Within optB88-vdW, gallium trichloride [C2/m, no. 12] is found to have a unit cell volume (Z = 4) of 459.0 Å³.
Al4Te3S [Cm, no. 8] was studied in rVV10, where its unit cell volume equals 477.0 Å³ and its number of formula units Z equals 2.
LiPd2Be [Fm-3m, no. 225] was studied in DFT-r2SCAN, where its unit cell volume (Z = 4) equals 186.9 Å³.
LiAlGe [F-43m, no. 216] was studied in DFT-r2SCAN, where its unit cell volume equals 212.6 Å³ and its number of atoms in the cell equals 12.
BeCdO2 [I-42d] was studied in DFT-HSE06, where its unit cell volume (Z = 4) equals 166.8 Å³ and its volume per atom equals 10.43 Å³.
Within DFT-PBEsol, Cu [Fm-3m] is found to have a unit cell volume (4 atoms) of 45.58 Å³.
Within vdW-DF, Sn2CGe [P3m1, no. 156] is found to have a unit cell volume of 293.8 Å³ and a number of atoms in the cell of 12.
ordered Cd0.25Mg0.75O [R-3m, no. 166] was studied in DFT-PBEsol, where its unit cell volume (hexagonal axes, 24 atoms) equals 246.0 Å³ and its volume per atom equals 10.25 Å³.
In2Ga2PSb3 [R3m, no. 160] was studied in DFT (LDA), where its unit cell volume (hexagonal axes) equals 682.0 Å³ and its number of atoms in the cell equals 24.
Ba2SrZr3O9 [P3m1, no. 156] was studied in MACE-MPA-0 (machine-learned potential), where its unit cell volume equals 228.3 Å³ and its number of atoms in the cell equals 15.
InGaSeTe [Amm2, no. 38] was studied in DFT-PBE, where its unit cell volume equals 927.3 Å³ and its number of formula units Z equals 8.
Within MACE-MPA-0 (machine-learned potential), Ce2BiO2 [I4/mmm, no. 139] is found to have a unit cell volume (Z = 2) of 212.3 Å³.
Within DFT-r2SCAN, K2ReCl2F4 [Cmc21, no. 36] is found to have a unit cell volume of 798.8 Å³ and a number of atoms in the cell of 36.
Within WC, SrPdAg [Imma, no. 74] is found to have a unit cell volume of 252.5 Å³, a number of atoms in the cell of 12 and a volume per atom of 21.04 Å³.
manganese telluride [P63/mmc, no. 194] was studied in DFT (LDA), where its unit cell volume (Z = 2) equals 86.03 Å³.
Within DFT-r2SCAN, B2 LiMg [Pm-3m] is found to have a unit cell volume of 40.52 Å³ and a number of formula units Z of 1.